Computed values

NaGaO2 (Pna21, No. 33) | r2SCAN | spontaneous electric polarisation (Ps): 74.1 μC/cm2 | upper bound on the polarization switching barrier: 83.7 meV/atom | upper bound to the double-well depth of the polar distortion: 83.7 meV/atom | upper limit on the intrinsic ferroelectric switching field Esw: 31.1 MV/cm | energy of the nonpolar reference structure relative to the polar phase: 83.7 meV/atom
Bi2CdMnO6 (R3, No. 146) | r2SCAN+U, at 0 K, by one route | spontaneous electric polarisation (Ps): 89.1 μC/cm2
BiScCr2O6 (R3, No. 146) | r2SCAN+U | spontaneous electric polarisation (Ps): 70.6 μC/cm2 | upper bound on the polarization switching barrier: 57.7 meV/atom | upper bound to the double-well depth of the polar distortion: 57.7 meV/atom | upper limit on the intrinsic ferroelectric switching field Esw: 18.1 MV/cm | energy of the nonpolar reference structure relative to the polar phase: 57.7 meV/atom